Simulation summary

CuAu-ordered In0.5Ga0.5Sb by LAK -> formation energy per atom -0.30 eV atom⁻¹